First-principles data

With r2SCAN+rVV10, we obtain for Y5PdSb2 (Pnma) a μ_Pd of 0.04 μ_B.

Calculations on TlInThCl6 (P-31c, no. 163) with r2SCAN+rVV10 yield an electric field gradient Vzz at Th of 11.3 ×10²¹ V/m², an EFG asymmetry parameter η at the Th site of 0.00, a magnitude of e²qQ/h at the Th site of 851 MHz, a highest Th NQR frequency of 255 MHz, an electric field gradient Vzz at Cl of -3.28 ×10²¹ V/m² and an EFG asymmetry parameter η at the Cl site of 0.51.

Calculations on Sc2CuSi2 (P4/mbm, no. 127) with PET-OMAD-S (machine-learned potential) (remark: without LO-TO splitting) yield a highest optical phonon frequency at Γ of 407 cm⁻¹.

Calculations on defect chalcopyrite ZnGa2S4 with DD-RSH-CAM with spin-orbit coupling yield a theoretical VBM–CBM gap of 4.1 eV.